Simulation summary

Task: estimate the HSEsol result for neutral interstitial P (P_i) in CrPO4F in No. 15 (supercell of 28 atoms).
Answer: computed max. energy gap near EF 3.065 eV, computed E_gap (HOMO-LUMO) 3.065 eV, net spin magnetisation per cell 13 μB and maximum spin magnetic moment on a single atom 3.315 μB

Task: estimate the MS0 result for Hf substituting for Nb (site 2 of 7) in Ti3Nb13 in Amm2 (7.69% Hf).
Answer: D(E) averaged from about 0.4 eV below to about 0.4 eV above EF 1.463 states/eV per atom

Q: What does r2SCAN+rVV10 give for PrAuBi2 in P4/nmm?
A: The ε2^inter(0.5 eV) is 55, the ε2^inter(0.75 eV) is 30, the ε2^inter(1 eV) is 23, the ε2^inter(1.25 eV) is 24, the ε2^inter(1.5 eV) is 32 and the ε2^inter(2 eV) is 27.

Q: What does r²SCAN give for HoBiS3 in Pnma?
A: The volume is 23.2 Å³/atom.